DFT results

When C15 Be2Cu (spin-orbit: if heavy) is calculated with linear response in r2SCAN, the electron-phonon coupling λ is 0.17.